1. HgRuMo in I4mm, No. 107: LAK cell volume (6 atoms) 107.5 Å³
2. AlGa3PN3 in Pm, No. 6: MACE-MPA-0 (machine-learned potential) cell volume 107.1 Å³, number of formula units Z 1
3. RuFeBiMnO6 in R3, No. 146: DFT (PBEsol) (remark: not the ground state) cell volume (hexagonal axes, Z = 3) 339.0 Å³
4. Pb3B3O10N in Pnma, No. 62: r²SCAN+D4 cell volume (Z = 4) 911.9 Å³
5. ordered Cd0.25Hg0.25Zn0.5Te in P-42m, No. 111: Stillinger-Weber (force field) cell volume (8 atoms) 247.9 Å³
6. Cd3CoMg2 in R-3m, No. 166: DFT (PBEsol) cell volume (hexagonal axes) 338.7 Å³, number of atoms in the cell 18, volume per atom 18.82 Å³
7. TiAg2Cs2S4 in P42/mcm, No. 132: B3LYP cell volume 554.0 Å³, number of atoms in the cell 18
8. SnAg2SeTe2 in Cmc21, No. 36: hybrid DFT (HSE06) cell volume (24 atoms) 764.4 Å³, volume per atom 31.85 Å³
9. TaAg2PO6 in C2/m, No. 12: PET-MAD-S 1.6 (machine-learned potential) cell volume 534.2 Å³, number of atoms in the cell 40, volume per atom 13.36 Å³
10. Cu6Mn5Ti13O4 in C2/m, No. 12: DFT (r2SCAN) cell volume 728.0 Å³, number of formula units Z 2
11. Ga2Li2SO3 in Pc, No. 7: DFT (PBEsol) cell volume 201.3 Å³, number of atoms in the cell 16
12. Pb8S3SeTe4 in R-3m, No. 166: PET-OMat-S (machine-learned potential) cell volume (hexagonal axes) 1510 Å³, number of formula units Z 3